Computed values

Q: What does r²SCAN give for Ca2CoH5 (space group I4mm)?
A: The CBM effective mass is 0.94 mₑ.

Q: What does r²SCAN give for lanthanum orthoantimonate (space group C2/c, monoclinic)?
A: The CBM effective mass is 0.49 mₑ.

Q: What does r2SCAN+U give for NiTaO(PO$_{4}$)$_{2}$ (space group Pnma, orthorhombic)?
A: The CBM effective mass is 19.00 mₑ.

Q: What does r²SCAN give for InSbO4 (space group P21/c)?
A: The CBM effective mass is 0.23 mₑ.

Q: What does AK13 give for Na$_{2}$LiSe$_{3}$ (space group Cm, monoclinic) (remark: doubtful)?
A: The CBM effective mass is 1.41 mₑ.

Q: What does BEEF-vdW give for K3Na2AgTe3 (space group Amm2)?
A: The CBM effective mass is 0.17 mₑ.

Q: What does r²SCAN give for AgMg$_{4}$(AsO$_{4}$)$_{3}$ (space group I$\bar{4}$2d, tetragonal)?
A: The CBM effective mass is 0.40 mₑ.

Task: estimate the r²SCAN result for potassium hexafluorobismuthate (space group P312, trigonal) (remark: doubtful: it relaxed to a cell whose proportions differ from the given one's by over 8%).
Answer: CBM effective mass 1.62 mₑ

Task: estimate the r2SCAN+rVV10 result for Cs$_{2}$NiVSe$_{4}$ (space group C2/c, monoclinic).
Answer: CBM effective mass 14.00 mₑ

Q: What does r2SCAN+U give for Na$_{4}$CoAuO$_{5}$ (space group Cmcm, orthorhombic)?
A: The CBM effective mass is 17.00 mₑ.

Q: What does r2SCAN+rVV10 give for ordered GeBr$_{0.5}$Cl$_{1.5}$ (space group C2/m, monoclinic)?
A: The CBM effective mass is 0.54 mₑ.

Task: estimate the r2SCAN+rVV10 result for AgPuH$_{2}$Cl$_{8}$ (space group P$\bar{1}$, triclinic).
Answer: CBM effective mass 12.00 mₑ

Task: estimate the r²SCAN result for Na$_{4}$Tb$_{3}$PuS$_{8}$ (space group R$\bar{3}$m, rhombohedral).
Answer: CBM effective mass 11.00 mₑ

Task: estimate the HSE result for Cs$_{2}$GeClBr$_{5}$ (space group I4mm, tetragonal).
Answer: CBM effective mass 0.52 mₑ

Task: estimate the r²SCAN result for MgTiWO$_{6}$ (space group P$\bar{3}$1c, trigonal).
Answer: CBM effective mass 5.90 mₑ

Task: estimate the r2SCAN+D4 result for boron monoselenide (space group R$\bar{3}$m, rhombohedral).
Answer: CBM effective mass 0.34 mₑ

Q: What does r²SCAN give for BiInF$_{6}$ (space group R$\bar{3}$, rhombohedral)?
A: The CBM effective mass is 0.73 mₑ.

Q: What does r2SCAN+rVV10 give for Cs$_{3}$Mg$_{2}$Br$_{5}$Cl$_{2}$ (space group I4/mmm, tetragonal)?
A: The CBM effective mass is 0.47 mₑ.

Task: estimate the r²SCAN result for lithium digermanate (space group Ccc2, orthorhombic).
Answer: CBM effective mass 0.53 mₑ

Q: What does PBEsol+SOC give for KTlCl$_{2}$ (space group Fm$\bar{3}$m, cubic)?
A: The CBM effective mass is 0.56 mₑ.

Task: estimate the HSE result for LuGaO$_{3}$ (space group R32, rhombohedral).
Answer: CBM effective mass 0.33 mₑ

Q: What does SCAN give for Na$_{2}$GaH$_{5}$ (space group P4/mmm, tetragonal)?
A: The CBM effective mass is 0.38 mₑ.

Q: What does r2SCAN+rVV10 give for C14H17N3O3 (space group P-1)?
A: The CBM effective mass is 4.40 mₑ.

Task: estimate the r2SCAN+rVV10 result for SnTe$_{2}$S$_{6}$ (space group C2/m, monoclinic).
Answer: CBM effective mass 0.31 mₑ

Q: What does HSE give for CsAlS$_{2}$ (space group C2/c, monoclinic) (-1.5% [010] uniaxial strain)?
A: The CBM effective mass is 0.33 mₑ.

Q: What does r2SCAN+rVV10 give for Rb$_{2}$NaScBr$_{6}$ (space group I4/m, tetragonal)?
A: The CBM effective mass is 4.80 mₑ.

Q: What does r²SCAN give for Cs$_{2}$CdSnF$_{6}$ (space group P4/mmm, tetragonal)?
A: The CBM effective mass is 0.53 mₑ.

Q: What does r2SCAN+rVV10 give for K$_{2}$TlBiCl$_{6}$ (space group R3, rhombohedral)?
A: The CBM effective mass is 1.50 mₑ.

Task: estimate the BEEF-vdW result for Na$_{2}$PbI$_{4}$ (space group Imma, orthorhombic).
Answer: CBM effective mass 0.22 mₑ

Q: What does r2SCAN+rVV10 give for RbGaSn$_{2}$F$_{8}$ (space group P$\bar{1}$, triclinic)?
A: The CBM effective mass is 0.62 mₑ.

Task: estimate the r2SCAN+rVV10 result for SrGeS$_{3}$ (space group C2/m, monoclinic).
Answer: CBM effective mass 0.92 mₑ

Q: What does r2SCAN+rVV10 give for Tl$_{2}$PtAs$_{2}$S$_{6}$ (space group P$\bar{3}$, trigonal)?
A: The CBM effective mass is 0.82 mₑ.